DFT results

According to DFT-r2SCAN, Al2Mg3O6 [C2/m, #12] has a magnetic moment of 0.00 μB per formula unit.
At the DFT-HSE06 level, gamma-O2Te shows a magnetic moment of 0.00 μB per formula unit.